Sc6GeS4 in C2/m / DFT-r2SCAN / unit cell volume (Z = 2) 427.0 Å³
Rb2Ra2SO2 in C2/m, No. 12 / PET-MAD-S 1.6 (machine-learned potential) / unit cell volume 447.5 Å³ / number of formula units Z 2